Computed values

formula	space group	case	theory	remark	result
Fe2IrO6	Pnnm	-	r2SCAN+U	-	E_hull 79 meV per atom; density ρ 6.62 g/cm^3; E_form (SOC) -1.236 eV per atom
SiGe₃–Al₂Ti₂O₇ interface	-	-	r2SCAN with hybrid band edges	a learned potential made the glass; this method failed its lab check	CBM of Al₂Ti₂O₇ relative to SiGe₃ 1.042 eV; VBM of SiGe₃ relative to Al₂Ti₂O₇ 3.712 eV
titanium tin carbide (Ti₄SnC₂)	R3̄m	-	DFT (r2SCAN)	-	occupied C 2p band center relative to the Fermi level -3.61 eV
Tl2RuCl2Br4	C2/m	(001) surface, 17.5 Å film	DFT-PBEsol	-	DOS near EF (about ±0.2 eV) 0.559 states/eV per atom; spin polarization near the Fermi level -94.37 %; largest local magnetic moment (spin contribution) 1.210 μ_B
calcium cadmium zinc telluride (CaCd₂Zn₂Te₅)	R3m	-	evGW0@r2SCAN	-	calculated band gap Eg 1.9 eV
Ti-Pd-Cu-Ga compound TiPdCuGa	F4̄3m	-	DFT (r2SCAN)	-	per-atom electron population of the occupied Ga(4s) states 1.2; occupied Ga 4s band center relative to the Fermi level -7.31 eV; per-atom electron population of the occupied Ga(4p) states 2.8; occupied Ga 4p band center relative to the Fermi level -3.36 eV
lithium silver ruthenium hydride (LiAgRuH₆)	P6̄m2	-	PBEsol+DMFT	-	largest persistent d-electron local moment in the paramagnet 0.169 μ_B; highest instantaneous on-site magnetic moment of the d electrons 1.421 μ_B; mass enhancement factor 1.158
barium platinum indium antimonide (Ba₂Pt₄In₃Sb)	P4̄m2	-	DFT (r2SCAN)	-	cell volume per atom 24 A^3/atom
barium platinum tin germanide (BaPtSn₂Ge)	I4mm	-	DFT (r2SCAN)	-	per-atom electron population of the occupied Ba(5p) states 6.0; occupied Ba 5p band center relative to the Fermi level -13.75 eV; per-atom electron population of the occupied Pt(5d) states 9.1; occupied Pt 5d band center relative to the Fermi level -3.70 eV; per-atom electron population of the occupied Sn(5s) states 1.6; occupied Sn 5s band center relative to the Fermi level -7.21 eV
C₁₁H₁₂ClFN₂O₂	P1̄	-	r2SCAN+rVV10	-	per-atom electron population of the occupied C(2p) states 2.6; occupied C 2p band center relative to the valence band maximum -5.85 eV; per-atom electron population of the occupied H(1s) states 0.6; occupied H 1s band center relative to the valence band maximum -6.46 eV; per-atom electron population of the occupied O(2p) states 4.6; occupied O 2p band center relative to the valence band maximum -4.55 eV
C₁₇H₁₄FIO₂S	P1̄	-	r2SCAN+rVV10	-	per-atom electron population of the occupied C(2p) states 2.8; occupied C 2p band center relative to the valence band maximum -5.09 eV; per-atom electron population of the occupied H(1s) states 0.7; occupied H 1s band center relative to the valence band maximum -5.65 eV; per-atom electron population of the occupied O(2p) states 4.4; occupied O 2p band center relative to the valence band maximum -4.25 eV
vanadium selenide (VSe)	P6₃/mmc	-	DFT (r2SCAN)	-	vibrational Helmholtz free energy at 50 K 33 meV per atom; vibrational Helmholtz free energy at 100 K 30 meV per atom; vibrational Helmholtz free energy at 200 K 13 meV per atom; vibrational Helmholtz free energy at 298 K -14 meV per atom; vibrational Helmholtz free energy at 600 K -141 meV per atom; vibrational Helmholtz free energy at 1000 K -368 meV per atom
Fr₂AuOH	P2₁/m	-	r2SCAN+rVV10	-	conduction-band effective mass at 9° from the a axis 0.32 m_e; effective electron mass in the b direction 0.58 m_e; electron mass 9° off the ab-plane normal 1.6 m_e
Sb₇Te	R3m	-	vdW-DF-cx	-	density ρ 6.59 g/cm^3; electronic DOS g(EF) 0.48 per eV per atom
junction between GaSb and InP (substrate: InAs₀.₁₈₇₅P₀.₈₁₂₅(001))	-	-	HSE06+SOC	-	CBM of InP relative to GaSb -0.553 eV; VBM of GaSb relative to InP 1.19 eV; calculated band gap Eg of GaSb 0.683 eV; calculated band gap Eg of InP 1.32 eV
Zn-Ga compound Zn₂Ga₃	C2/m	-	DFT (r2SCAN)	elastically unstable	elastic constant C11 61.8 GPa; elastic constant C12 65.7 GPa; elastic constant C13 47.4 GPa; elastic constant C22 124 GPa; elastic constant C23 47.8 GPa; elastic constant C33 98.5 GPa